## Pd2CuAg in P4/mmm
DFT-r2SCAN results
unscreened intraband plasma energy: 6.48 eV
lowest bare plasma energy over all polarisations: 6.00 eV
LSPR quality factor −ε′/ε″ (λ = 633 nm): 0.55
solar energy absorption of an opaque layer: 34 %
visible transmittance T_vis at a film thickness of 10 nm: 31 %
hyperbolic bandwidth: 0.00 eV

## Pd6Pt2Sb in Immm
DFT-r2SCAN results
unscreened intraband plasma energy: 4.09 eV
lowest bare plasma energy over all polarisations: 3.59 eV
LSPR quality factor −ε′/ε″ (λ = 633 nm): 0.43
solar energy absorption of an opaque layer: 32 %
visible transmittance T_vis at a film thickness of 10 nm: 21 %
hyperbolic bandwidth: 0.00 eV

## SrCo4Ge6 in I-42m
DFT-r2SCAN results
unscreened intraband plasma energy: 2.50 eV
lowest bare plasma energy over all polarisations: 1.49 eV
energy of the lowest plasmon mode: 17.11 eV
solar energy absorption of an opaque layer: 50 %
visible transmittance T_vis at a film thickness of 10 nm: 16 %
hyperbolic bandwidth: 0.00 eV

## Ta3VFe2 in P4/mmm
DFT-r2SCAN results
unscreened intraband plasma energy: 3.27 eV
lowest bare plasma energy over all polarisations: 2.05 eV
energy of the lowest plasmon mode: 21.28 eV
solar energy absorption of an opaque layer: 40 %
visible transmittance T_vis at a film thickness of 10 nm: 16 %
hyperbolic bandwidth: 0.00 eV

## Sc2PtAu6 in C2/m
DFT-r2SCAN results
unscreened intraband plasma energy: 4.42 eV
lowest bare plasma energy over all polarisations: 4.00 eV
energy of the lowest plasmon mode: 10.85 eV
solar energy absorption of an opaque layer: 43 %
visible transmittance T_vis at a film thickness of 10 nm: 25 %
hyperbolic bandwidth: 0.00 eV

## Mo2Fe3Ni in P63/mmc
DFT-r2SCAN results
unscreened intraband plasma energy: 2.68 eV
lowest bare plasma energy over all polarisations: 2.14 eV
energy of the lowest plasmon mode: 9.91 eV
LSPR quality factor −ε′/ε″ (λ = 633 nm): 0.08
solar energy absorption of an opaque layer: 33 %
visible transmittance T_vis at a film thickness of 10 nm: 13 %

## Ca3Ge2Si2 in C2/m
DFT-r2SCAN results
unscreened intraband plasma energy: 2.72 eV
lowest bare plasma energy over all polarisations: 1.75 eV
energy of the lowest plasmon mode: 13.78 eV
solar energy absorption of an opaque layer: 54 %
visible transmittance T_vis at a film thickness of 10 nm: 34 %
hyperbolic bandwidth: 0.29 eV

## La3SnN2 in Pmmn
r2SCAN+rVV10 results
unscreened intraband plasma energy: 2.35 eV
lowest bare plasma energy over all polarisations: 1.04 eV
energy of the lowest plasmon mode: 12.18 eV
solar energy absorption of an opaque layer: 63 %
visible transmittance T_vis at a film thickness of 10 nm: 37 %
hyperbolic bandwidth: 0.28 eV

## Ag14InBi in P4/mmm
DFT-r2SCAN results
unscreened intraband plasma energy: 6.20 eV
lowest bare plasma energy over all polarisations: 5.84 eV
LSPR quality factor −ε′/ε″ (λ = 633 nm): 1.8
solar energy absorption of an opaque layer: 19 %
visible transmittance T_vis at a film thickness of 10 nm: 36 %
hyperbolic bandwidth: 0.00 eV

## BaPt3Ga4 in P4/mmm
DFT-r2SCAN results
unscreened intraband plasma energy: 5.32 eV
lowest bare plasma energy over all polarisations: 3.61 eV
energy of the lowest plasmon mode: 12.64 eV
LSPR quality factor −ε′/ε″ (λ = 633 nm): 0.52
solar energy absorption of an opaque layer: 33 %
visible transmittance T_vis at a film thickness of 10 nm: 29 %

## LaAgZn2 in F-43m
DFT-r2SCAN results
unscreened intraband plasma energy: 3.86 eV
energy of the lowest plasmon mode: 12.24 eV
LSPR quality factor −ε′/ε″ (λ = 633 nm): 0.86
solar energy absorption of an opaque layer: 37 %
visible transmittance T_vis at a film thickness of 10 nm: 32 %
average interband ε₂ between 800 and 2500 nm: 39

## Zr2Ag in Cmcm
DFT-r2SCAN results
unscreened intraband plasma energy: 3.56 eV
lowest bare plasma energy over all polarisations: 3.20 eV
energy of the lowest plasmon mode: 12.84 eV
LSPR quality factor −ε′/ε″ (λ = 633 nm): 0.28
solar energy absorption of an opaque layer: 38 %
visible transmittance T_vis at a film thickness of 10 nm: 23 %

## PdCuAuIn in F-43m
DFT-r2SCAN results
unscreened intraband plasma energy: 8.40 eV
LSPR quality factor −ε′/ε″ (λ = 633 nm): 1.8
solar energy absorption of an opaque layer: 23 %
visible transmittance T_vis at a film thickness of 10 nm: 54 %
average interband ε₂ between 800 and 2500 nm: 3.7

## YTiSi3 in P63/mmc
DFT-r2SCAN results
unscreened intraband plasma energy: 3.21 eV
lowest bare plasma energy over all polarisations: 3.14 eV
energy of the lowest plasmon mode: 16.52 eV
solar energy absorption of an opaque layer: 48 %
visible transmittance T_vis at a film thickness of 10 nm: 24 %
hyperbolic bandwidth: 0.00 eV

## Mg4Rh3Zn in I4/mmm
DFT-r2SCAN results
unscreened intraband plasma energy: 4.97 eV
lowest bare plasma energy over all polarisations: 4.91 eV
energy of the lowest plasmon mode: 14.53 eV
LSPR quality factor −ε′/ε″ (λ = 633 nm): 0.79
solar energy absorption of an opaque layer: 34 %
visible transmittance T_vis at a film thickness of 10 nm: 33 %

## AgAl7 in R-3m
DFT-r2SCAN results
unscreened intraband plasma energy: 8.94 eV
lowest bare plasma energy over all polarisations: 8.35 eV
energy of the lowest plasmon mode: 15.48 eV
LSPR quality factor −ε′/ε″ (λ = 633 nm): 1.7
solar energy absorption of an opaque layer: 12 %
visible transmittance T_vis at a film thickness of 10 nm: 9 %

## La2PdAg3Sn4 in P-4m2
DFT-r2SCAN results
unscreened intraband plasma energy: 4.37 eV
lowest bare plasma energy over all polarisations: 3.33 eV
energy of the lowest plasmon mode: 12.07 eV
LSPR quality factor −ε′/ε″ (λ = 633 nm): 0.18
solar energy absorption of an opaque layer: 41 %
visible transmittance T_vis at a film thickness of 10 nm: 29 %

## Hf3Cu4Sn2 in P-62m
DFT-r2SCAN results
unscreened intraband plasma energy: 2.01 eV
lowest bare plasma energy over all polarisations: 1.77 eV
energy of the lowest plasmon mode: 14.98 eV
solar energy absorption of an opaque layer: 47 %
visible transmittance T_vis at a film thickness of 10 nm: 21 %
hyperbolic bandwidth: 0.00 eV

## PrZn11 in I41/amd
DFT-r2SCAN results
unscreened intraband plasma energy: 3.88 eV
lowest bare plasma energy over all polarisations: 3.69 eV
energy of the lowest plasmon mode: 12.36 eV
solar energy absorption of an opaque layer: 34 %
visible transmittance T_vis at a film thickness of 10 nm: 8 %
hyperbolic bandwidth: 0.00 eV

## MoPt2Ge3 in Pmc21
DFT-r2SCAN results
unscreened intraband plasma energy: 3.40 eV
lowest bare plasma energy over all polarisations: 2.47 eV
energy of the lowest plasmon mode: 19.88 eV
solar energy absorption of an opaque layer: 51 %
visible transmittance T_vis at a film thickness of 10 nm: 22 %
hyperbolic bandwidth: 0.00 eV

## ZrRhCu in Cmcm
DFT-r2SCAN results
unscreened intraband plasma energy: 3.94 eV
lowest bare plasma energy over all polarisations: 3.65 eV
energy of the lowest plasmon mode: 10.77 eV
LSPR quality factor −ε′/ε″ (λ = 633 nm): 0.05
solar energy absorption of an opaque layer: 41 %
visible transmittance T_vis at a film thickness of 10 nm: 23 %

## ZrAlGe in Cmcm
DFT-r2SCAN results
unscreened intraband plasma energy: 4.73 eV
lowest bare plasma energy over all polarisations: 4.24 eV
energy of the lowest plasmon mode: 17.21 eV
solar energy absorption of an opaque layer: 45 %
visible transmittance T_vis at a film thickness of 10 nm: 18 %
hyperbolic bandwidth: 0.00 eV

## Ca3NiSi3 in C2/m
DFT-r2SCAN results
unscreened intraband plasma energy: 3.08 eV
lowest bare plasma energy over all polarisations: 1.99 eV
energy of the lowest plasmon mode: 14.22 eV
solar energy absorption of an opaque layer: 55 %
visible transmittance T_vis at a film thickness of 10 nm: 31 %
hyperbolic bandwidth: 0.03 eV

## Er4Os7Ge6 in Im-3m
DFT-r2SCAN results
unscreened intraband plasma energy: 2.60 eV
energy of the lowest plasmon mode: 20.44 eV
solar energy absorption of an opaque layer: 49 %
visible transmittance T_vis at a film thickness of 10 nm: 27 %
average interband ε₂ between 800 and 2500 nm: 25

## Sc2AuSi2 in P4/mbm
DFT-r2SCAN results
unscreened intraband plasma energy: 3.44 eV
lowest bare plasma energy over all polarisations: 3.28 eV
energy of the lowest plasmon mode: 15.99 eV
solar energy absorption of an opaque layer: 49 %
visible transmittance T_vis at a film thickness of 10 nm: 26 %
hyperbolic bandwidth: 0.00 eV

## Ca2Ag4Al5 in Immm
DFT-r2SCAN results
unscreened intraband plasma energy: 3.98 eV
lowest bare plasma energy over all polarisations: 3.20 eV
energy of the lowest plasmon mode: 12.05 eV
LSPR quality factor −ε′/ε″ (λ = 633 nm): 0.33
solar energy absorption of an opaque layer: 37 %
visible transmittance T_vis at a film thickness of 10 nm: 27 %

## Mo2Ir5Pd in Amm2
DFT-r2SCAN results
unscreened intraband plasma energy: 4.21 eV
lowest bare plasma energy over all polarisations: 3.63 eV
solar energy absorption of an opaque layer: 35 %
visible transmittance T_vis at a film thickness of 10 nm: 9 %
hyperbolic bandwidth: 0.00 eV
average interband ε₂ between 800 and 2500 nm: 61

## CaPt2Si in Pnma
DFT-r2SCAN results
unscreened intraband plasma energy: 3.76 eV
lowest bare plasma energy over all polarisations: 3.25 eV
energy of the lowest plasmon mode: 14.73 eV
solar energy absorption of an opaque layer: 47 %
visible transmittance T_vis at a film thickness of 10 nm: 29 %
hyperbolic bandwidth: 0.00 eV

## Y3Pt8Ag in R3m
DFT-r2SCAN results
unscreened intraband plasma energy: 3.96 eV
lowest bare plasma energy over all polarisations: 3.90 eV
solar energy absorption of an opaque layer: 39 %
visible transmittance T_vis at a film thickness of 10 nm: 17 %
hyperbolic bandwidth: 0.00 eV
average interband ε₂ between 800 and 2500 nm: 40

## AcCd5 in P6/mmm
DFT-r2SCAN results
unscreened intraband plasma energy: 4.37 eV
lowest bare plasma energy over all polarisations: 4.06 eV
energy of the lowest plasmon mode: 8.64 eV
LSPR quality factor −ε′/ε″ (λ = 633 nm): 0.20
solar energy absorption of an opaque layer: 33 %
visible transmittance T_vis at a film thickness of 10 nm: 15 %

## CaIrGa3Al in Pmma
DFT-r2SCAN results
unscreened intraband plasma energy: 3.86 eV
lowest bare plasma energy over all polarisations: 3.36 eV
energy of the lowest plasmon mode: 14.70 eV
solar energy absorption of an opaque layer: 47 %
visible transmittance T_vis at a film thickness of 10 nm: 14 %
hyperbolic bandwidth: 0.00 eV

## La2Ir4AlGe3 in P-4m2
DFT-r2SCAN results
unscreened intraband plasma energy: 3.78 eV
lowest bare plasma energy over all polarisations: 2.71 eV
energy of the lowest plasmon mode: 15.98 eV
solar energy absorption of an opaque layer: 46 %
visible transmittance T_vis at a film thickness of 10 nm: 28 %
hyperbolic bandwidth: 0.00 eV